Task: estimate the r2SCAN+rVV10 result for rock-salt ScBi.
Answer: total magnetic moment per atom 0.0 μB per atom

Task: estimate the r2SCAN+U result for Mo11 O48 Pd1 Ta12 [Fmm2] (remark: the magnetic order is undecided).
Answer: total magnetic moment per atom 0.0 μB per atom

Task: estimate the DFT-r2SCAN result for ZrTiSi [P4/nmm].
Answer: total magnetic moment per atom 0.0 μB per atom

Task: estimate the r2SCAN+rVV10 result for Cl4 Ge1 [P2₁/c].
Answer: total magnetic moment per atom 0.0 μB per atom

Task: estimate the r2SCAN+rVV10 result for RbReH2Cl8 [P-1].
Answer: total magnetic moment per atom 0.2 μB per atom

Q: What does DFT-r2SCAN give for Co1 Cr3 Rh4 [I4/mmm]?
A: The total magnetic moment per atom is 0.0 μB per atom.

Task: estimate the DFT-r2SCAN result for Co1 Fe1 Ge4 [I422].
Answer: total magnetic moment per atom 0.4 μB per atom

Task: estimate the DFT-HSE06 result for Ba2CuAuO4 [P4/mmm] (-3% biaxial strain in the (100) plane) (remark: doubtful: the cells may be in different spin or electronic states, so their differences needn't come from the stated change).
Answer: total magnetic moment per atom 0.1 μB per atom

Q: What does DFT-r2SCAN give for Al10 Fe2 Sr1 [Cmcm]?
A: The total magnetic moment per atom is 0.0 μB per atom.

Task: estimate the r2SCAN+D3(BJ) result for ZrTiVTe6 [Cm] (remark: not the ground state).
Answer: total magnetic moment per atom 0.2 μB per atom

Q: What does r2SCAN+U give for Cs1 F4 Fe1 [P4/nmm]?
A: The total magnetic moment per atom is 0.0 μB per atom.

Task: estimate the DFT-r2SCAN result for Co6 Si4 Zr1 [P-6m2].
Answer: total magnetic moment per atom 0.0 μB per atom

Task: estimate the r2SCAN+rVV10 result for Ag1 Te2 Y1 [P-42₁m].
Answer: total magnetic moment per atom 0.0 μB per atom

Q: What does DFT-r2SCAN give for Se4 Si1 Zn2 [I-4]?
A: The total magnetic moment per atom is 0.0 μB per atom.

Task: estimate the DFT-HSE06 result for F7 Na3 Ru1 [Cm] (lattice fixed to that of Ag₃RuF₇).
Answer: total magnetic moment per atom 0.2 μB per atom

Task: estimate the DFT-r2SCAN result for Ag1 Ba1 P3 [P2₁2₁2₁].
Answer: total magnetic moment per atom 0.0 μB per atom

Task: estimate the DFT-r2SCAN result for P2 V1 [C2/m].
Answer: total magnetic moment per atom 0.0 μB per atom

Q: What does r2SCAN+U give for Hf1 O7 V2 [Pa-3]?
A: The total magnetic moment per atom is 0.0 μB per atom.

Q: What does DFT-r2SCAN give for KLi2CuF8 [P-1]?
A: The total magnetic moment per atom is 0.0 μB per atom.

Task: estimate the r2SCAN+U result for Co1 Cu1 Mg6 O8 [P4/mmm].
Answer: total magnetic moment per atom 0.1 μB per atom

Task: estimate the BLYP result for Co2 Cr1 Te4 [C2/m] (lattice fixed to that of CrRh₂Te₄).
Answer: total magnetic moment per atom 0.6 μB per atom

Q: What does DFT-r2SCAN give for Np1 Pa1 Pu2 S4 [P2/m]?
A: The total magnetic moment per atom is 0.4 μB per atom.

Task: estimate the DFT-r2SCAN result for Bi3 O12 Ru1 Sr2 [C2].
Answer: total magnetic moment per atom 0.0 μB per atom

Q: What does DFT-r2SCAN give for Mg1 Sn2 Y3 [P-62m]?
A: The total magnetic moment per atom is 0.5 μB per atom.